Simulation summary

When B2 CoAl (space group Pm-3m) is calculated with r²SCAN, the atomic volume is 11.3 Å³ per atom.